Calculated properties

1. Al1 Ge1 Y1 (P$\bar{6}$m2): DFT-LDA electronic density of states near the Fermi level (within about 0.2 eV) 0.162 states/eV per atom, mean magnitude of the group velocity on the Fermi surface 4.485 10⁵ m/s
2. HfPdCuGa (F-43m), (110) surface, 8.8 Å film: r2SCAN+SOC electronic density of states near the Fermi level (within about 0.2 eV) 0.569 states/eV per atom
3. Cl3 Li1 Zn1 (Cmc2$_1$), (010)-oriented surface: r2SCAN+rVV10 surface ionisation energy 8.12 eV
4. Al1 C4 Sc8 (I4/m): r²SCAN magnetic polarization J 0.093 T, Fermi-level spin polarization 48 %
5. Sn2 Y1 Zn2 (P4/nmm): HSE volume 22.9 Å3/atom
6. Te3 Th1 (P2$_1$/m), n-type conduction: HSE06 + SOC (S²σ/τ)_max at T = 300 K 21 ×10¹⁰ W/(m K² s), (S²σ/τ)_max at T = 600 K 55 ×10¹⁰ W/(m K² s), (S²σ/τ)_max at T = 900 K 98 ×10¹⁰ W/(m K² s)
7. Nb2 O9 Sr4 (P6$_3$/m), electron trapped by its own lattice distortion: r²SCAN self-trapping energy 0.85 eV, level position below the CBM 2.04 eV, energy cost of the lattice distortion 1.19 eV
8. BaSi2 (P4332), Mn substituting for Si, 1 in 16: GGA-PBEsol (remark: doubtful: the moment doesn't fit the electron count, so bands are partly filled on this k-mesh) total magnetic moment per cell 4.013 Bohr magnetons, largest atomic spin magnetic moment 3.322 Bohr magnetons
9. Li1 O3 Ta1 (Pnma), V$_{O}$ defect, on the 4c site with fractional coordinates (0.39, 0.25, 0.69): r2SCAN with HSE06 band edges (remark: further charges may be stable) unpaired-spin count for q = +2 0.00, unpaired-spin count for q = +1 1, unpaired-spin count for q = 0 0.00
10. Cu1 Mo1 Rh2 (I4/mmm): HSE volume 13.5 Å3/atom
11. film of rhombohedral MoS$_2$(0001) on tetragonal Ca$_4$As$_2$O(001): r2SCAN+rVV10 with HSE06 band edges valence band offset (MoS$_2$ relative to Ca$_4$As$_2$O) -0.758 eV, conduction band offset (MoS$_2$ relative to Ca$_4$As$_2$O) -1.21 eV
12. Ba1 F5 Ga1 (P2$_1$2$_1$2$_1$): r²SCAN elastic constant C$_{11}$ 50.9 GPa, elastic constant C$_{12}$ 37.4 GPa, elastic constant C$_{13}$ 22.3 GPa, elastic constant C$_{22}$ 79.4 GPa, elastic constant C$_{23}$ 36.1 GPa, elastic constant C$_{33}$ 125 GPa